Computed values

DFT (PBEsol) predicts that Fe substituting for Ni in 2H-BaNiO3 (P63/mmc) (1 in 6) has a net spin magnetization integrated over the cell of 2 μB and a maximum spin magnetic moment on a single atom of 1.720 μB. rSCAN gives a neutral barium vacancy in BaS (R3̄m) (biaxial ε∥ = +0.8% on (111), 32 atoms/cell) (remark: doubtful: the moment doesn't fit the electron count, so bands are partly filled on this k-mesh) a net spin magnetization integrated over the cell of 1.836 μB and a maximum spin magnetic moment on a single atom of 0.227 μB. DFT-LDA predicts that Cu substituting for Hg in HgO (C2/c) (1 in 18) (remark: doubtful) has a net spin magnetization integrated over the cell of 0.000 μB and a maximum spin magnetic moment on a single atom of 0.000 μB. DFT (PBEsol) gives neutral copper on the tin site in CuSn₂GaO₄ (C2/m) (32-atom simulation cell) (remark: doubtful: the moment doesn't fit the electron count, so bands are partly filled on this k-mesh) a net spin magnetization integrated over the cell of 0.709 μB and a maximum spin magnetic moment on a single atom of 0.371 μB. r²SCAN+D3(BJ) predicts that a bismuth substitutional on tellurium in AgCd₂AlTe₄ (I4̄2m) (1-in-16 replacement) has a net spin magnetization integrated over the cell of 1 μB and a maximum spin magnetic moment on a single atom of 0.241 μB. r²SCAN+rVV10 gives an oxygen substitutional on fluorine (3-fold site) in KMnF₃ (Pnma) (8.33% O-doped) (remark: not the ground state) a net spin magnetization integrated over the cell of 19 μB and a maximum spin magnetic moment on a single atom of 4.356 μB. r2SCAN meta-GGA gives Sr substituting for La in monoclinic LaTaO4 (P21/c) (1 in 4) a net spin magnetization integrated over the cell of 1 μB and a maximum spin magnetic moment on a single atom of 0.497 μB. DD-PBE0 predicts that Au substituting for Sn in Sr3Sn2O7 (Cmcm) (1 in 4) (remark: doubtful) has a net spin magnetization integrated over the cell of 0.500 μB and a maximum spin magnetic moment on a single atom of 0.240 μB. r2SCAN meta-GGA predicts that a neutral indium vacancy in ordered In₀.₂Al₀.₈P₀.₈As₀.₂ (R3m) (40-atom simulation cell) (remark: doubtful: the moment doesn't fit the electron count, so bands are partly filled on this k-mesh) has a net spin magnetization integrated over the cell of 1.173 μB and a maximum spin magnetic moment on a single atom of 0.447 μB. DFT (PBEsol) gives a titanium substitutional on chromium in CrPd₉Ag₂ (P4/mmm) (1-in-4 replacement) (remark: not the ground state; doubtful) a net spin magnetization integrated over the cell of 8.514 μB. r²SCAN+D3(BJ)-ATM gives a neutral gallium vacancy (site 1 of 2) in In₃Ga₂Al₂P₇ (R3m) (42-atom simulation cell) (remark: doubtful: the moment doesn't fit the electron count, so bands are partly filled on this k-mesh) a net spin magnetization integrated over the cell of 0.556 μB and a maximum spin magnetic moment on a single atom of 0.054 μB. DFT (PBEsol) gives a chlorine substitutional on oxygen (site 1 of 3) in B-V₂O₅ (5% Cl-doped) a net spin magnetization integrated over the cell of 0.972 μB and a maximum spin magnetic moment on a single atom of 0.313 μB.